DFT results

Formula	Space group	System	Functional	Remark	Highest Γ-point phonon frequency [cm^-1]
Ti2Ta5	I4/mmm	-	SevenNet-l3i5 (machine-learned potential)	without LO-TO splitting	189
Ca$_2$MgN$_2$	#12	in the unit cell of Ca$_2$MnN$_2$	DFT (PBEsol)	without LO-TO splitting	701
MnFe$_2$ZnN	#123	-	HSE06 hybrid DFT	without LO-TO splitting	709
BaGa$_2$O$_4$ (barium gallate)	#182	-	r2SCAN meta-GGA	has imaginary modes; without LO-TO splitting	874